According to DFT (PBEsol), hexagonal ReCoGe (P-62m) (on the lattice of MnCoGe) has a calculated energy band gap of 0.00 eV.
At the HSE06 hybrid DFT level, orthorhombic CaCu2O3 (Pmmn) shows a calculated energy band gap of 3.28 eV.
According to r2SCAN meta-GGA, monoclinic Ca3AlSi3 (C2/m) has a calculated energy band gap of 0.00 eV.
At the RS-DDH level, monoclinic Mg3ZnSi2O8 (Cm) (+3% uniaxial strain along [001], other dimensions held) shows a calculated energy band gap of 6.56 eV.
According to r2SCAN meta-GGA, monoclinic Ag6W3O8(TeO3)4 (C2/c) has a calculated energy band gap of 2.80 eV.
At the r2SCAN meta-GGA level, monoclinic La2RhAu (P2_1/m) shows a calculated energy band gap of 0.00 eV.
According to MGGAC, tetragonal ScTiCu (P4/nmm) has a calculated energy band gap of 0.00 eV.
According to HSE06 hybrid DFT, monoclinic Ba3MoO6 (P2_1/c) has a calculated energy band gap of 3.52 eV.
At the r2SCAN+rVV10 level, orthorhombic NbReTe4 (Pmma) shows a calculated energy band gap of 0.36 eV.
According to r2SCAN+rVV10, cubic Ti2WRu (Fm-3m) has a calculated energy band gap of 0.00 eV.
At the HSE06 hybrid DFT level, cubic PtGeS (P2_13) shows a calculated energy band gap of 1.53 eV.
According to HSE06 hybrid DFT, monoclinic Na3CeAc2S6 (C2/m) has a calculated energy band gap of 3.12 eV.